DFT results

DFT-r2SCAN gives Ba2 Bi1 Hf1 O6 (space group I4/m) a unit cell volume of 312.2 Å³ and a number of formula units Z of 2.
r2SCAN+D3(BJ) gives In2GaAlP4 (space group P3m1) a unit cell volume of 181.4 Å³ and a number of atoms in the cell of 8.
r2SCAN+SOC predicts that YZn2Ge (space group Amm2) has a unit cell volume (Z = 4) of 298.1 Å³.
DFT-PBE gives Ag2 Au1 K1 O2 (space group Imm2) a unit cell volume (Z = 2) of 249.3 Å³.
r2SCAN+D3(BJ)-ATM predicts that O12 Ti2 W3 (space group Pbcn) has a unit cell volume of 1162 Å³ and a number of atoms in the cell of 68.
PET-OMat-S (machine-learned potential) predicts that BaCu2Sb2 (space group P4/nmm) has a unit cell volume (Z = 2) of 239.6 Å³.
DFT-PBEsol predicts that Ga1 Ti1 Zn1 (space group P63/mmc) has a unit cell volume (6 atoms) of 88.81 Å³.
rigid-ion Morse (force field) predicts that BaCaZr2O6 (space group Pmm2) has a unit cell volume (10 atoms) of 144.7 Å³.
DFT-r2SCAN predicts that In2 Mo1 O6 (space group P42/mnm) has a unit cell volume of 221.4 Å³ and a number of formula units Z of 2.
SevenNet-0 (machine-learned potential) gives C2 N4 Nb3 W3 (space group Cm) a unit cell volume (Z = 2) of 260.0 Å³.
DFT-r2SCAN gives B8 Hf3 Hg2 N1 Pb1 Sc3 (space group P3m1) a unit cell volume of 236.0 Å³ and a number of atoms in the cell of 18.
DFT-PBE gives Ba1 Cu1 Ga1 H6 (space group F-43m) a unit cell volume of 430.3 Å³, a number of formula units Z of 4 and a volume per atom of 11.95 Å³.
DFT-PBEsol predicts that ordered La3N2Se0.5S0.5 (space group C2/m) has a unit cell volume (24 atoms) of 490.1 Å³.
r2SCAN+rVV10 gives Ba1 Ca1 S4 Se1 Sn1 Sr2 (space group Pmn21) a unit cell volume of 553.8 Å³, a number of formula units Z of 2 and a volume per atom of 27.69 Å³.
vdW-DF gives Br6 Rb2 Ti1 (space group Fm-3m) a unit cell volume (36 atoms) of 1277 Å³.
MACE-MPA-0 (machine-learned potential) predicts that Ga1 Nb1 Pd6 (space group P4/mmm) has a unit cell volume (8 atoms) of 123.6 Å³.